Calculated properties

When CuSiPS (R3m) is calculated with HSE06+D3, the total spin moment per formula unit is 0.00 μB.
We ran r²SCAN+U on LiFe₂CrV₂O₈ (Cm) and found that its total spin moment per formula unit is 0.00 μB.
When cubic LaFeO₃ is calculated with LAK (remark: another spin order may be lower), the total spin moment per formula unit is 4.86 μB.
When Mo₂Ru₃Ni (P6̄m2) is calculated with DFT (LDA), the total spin moment per formula unit is 0.00 μB.
When tellurobismuthite (Bi₂Te₃) is calculated with r²SCANh, the total spin moment per formula unit is 0.00 μB.
When Ca₉Sc₂O₁₂ (Cmcm) is calculated with DFT-HSE06, the total spin moment per formula unit is 0.00 μB.
When Cu₂As (P6₃/mmc) is calculated with r²SCAN+rVV10, the total spin moment per formula unit is 0.00 μB.
When Gd₂Zn(SO₄)₂(TeO₃)₂ (P1̄) is calculated with DFT-r2SCAN, the total spin moment per formula unit is 14.00 μB.
When In2Cr3O8 (C2/m) is calculated with r²SCAN+U, the total spin moment per formula unit is 0.00 μB.
When NaHg2GaSe4 (I-4) is calculated with DFT-HSE06, the total spin moment per formula unit is 0.00 μB.
We ran DFT-r2SCAN on NdAlSi (I41md) (remark: 4f moments left out) and found that its total spin moment per formula unit is 0.00 μB.
When Ba₅Ir₄VO₁₈ (P1) is calculated with DFT-r2SCAN (remark: the magnetic order is undecided), the total spin moment per formula unit is 1.00 μB.
When Rb₄AuI₃ (Cmmm) is calculated with r²SCANh, the total spin moment per formula unit is 0.00 μB.
We ran DFT-r2SCAN on BaCa(O₂)₂ (C2/m) and found that its total spin moment per formula unit is 0.00 μB.
When Zn₁₀Ni₃O₁₆ (P2/m) is calculated with r²SCAN+U, the total spin moment per formula unit is 0.00 μB.
When PdBe₂ (R3̄m) is calculated with DFT-r2SCAN, the total spin moment per formula unit is 0.00 μB.
We ran DFT-r2SCAN on ScRu₂Ga (Fm3̄m) and found that its total spin moment per formula unit is 0.00 μB.
We ran r²SCAN+rVV10 on CsFeP₂S₇ (C2) and found that its total spin moment per formula unit is 0.00 μB.
We ran DFT-PBEsol on Sr₂Mn₄SnSi₃ (Amm2) (remark: another spin order may be lower) and found that its total spin moment per formula unit is 7.73 μB.
We ran DFT-r2SCAN on Cs₂Au₃ (Immm) and found that its total spin moment per formula unit is 0.00 μB.
When NaMgNiAtO6 (P312) is calculated with r²SCAN+U, the total spin moment per formula unit is 0.00 μB.
We ran PBE+U on Li₂Ni₃O₃F₂ (I4/mmm) and found that its total spin moment per formula unit is 0.00 μB.
We ran r²SCAN+U on Ba₂CoFeO₆ (P3̄m1) and found that its total spin moment per formula unit is 0.00 μB.
We ran MS-PBEl on BaSrMnZn2As2O2 (I4mm) (remark: other calculations of this phase find no net moment) and found that its total spin moment per formula unit is 4.85 μB.
We ran r²SCAN+rVV10 on TlNb₃Te₃ (P6₃/m) and found that its total spin moment per formula unit is 0.00 μB.
When TlAgMgCdSe₄ (Pc) is calculated with DFT-r2SCAN, the total spin moment per formula unit is 0.00 μB.
When FeCo (Pnma) is calculated with DFT (LDA) (remark: another spin order may be lower), the total spin moment per formula unit is 4.18 μB.
We ran HSEsol on TiFeI₆ (R3) (remark: doubtful; another spin order may be lower) and found that its total spin moment per formula unit is 4.0 μB.
When FrHgF₄ (C2/c) is calculated with DFT-r2SCAN, the total spin moment per formula unit is 0.00 μB.
We ran DFT-r2SCAN on As2S2O9 (P21/c) and found that its total spin moment per formula unit is 0.00 μB.
We ran DFT-r2SCAN on ReAlSi (C2/m) and found that its total spin moment per formula unit is 0.00 μB.
When NiAg (Cmmm) is calculated with revPBE, the total spin moment per formula unit is 0.26 μB.